First-principles data

| Crystal | Symmetry | Functional | Result |
|---|---|---|---|
| C3Nb4P3Ti2 | C2/c | r²SCAN | volume of the unit cell (48 atoms) 637.0 Å³ |
| TlCo(SO4)2 | C2/m | r2SCAN+U | volume of the unit cell (Z = 2) 340.6 Å³ |